formula	symmetry	functional	result
MgPtO3	R3c, #161	DFT (r2SCAN)	magnetic moment 0.00 μB per formula unit
BeAl2SiN4	I-42m, #121	hybrid DFT (HSE06)	magnetic moment 0.00 μB/formula unit